Calculated properties

ReSiTi (P6̄2m) was studied in r²SCAN, where its interband part of Im ε(ω) at a photon energy of 0.5 eV equals 27, its interband part of Im ε(ω) at a photon energy of 0.75 eV equals 11, its interband part of Im ε(ω) at a photon energy of 1 eV equals 14, its interband part of Im ε(ω) at a photon energy of 1.25 eV equals 18, its interband part of Im ε(ω) at a photon energy of 1.5 eV equals 19 and its interband part of Im ε(ω) at a photon energy of 2 eV equals 35.

Within r²SCAN, VFe4CoSi2 (R3m) is found to have a cell volume per atom of 11 Å^3/atom.

Pb2Pa2S7 (Imm2) was studied in r²SCAN, where its theoretical direct band gap equals 0.86 eV and its theoretical E_g^SOC equals 0.54 eV.

Al₄C₄CaMg (P3̄m1) was studied in DD-RSH-CAM, where its theoretical bandgap equals 1.8 eV.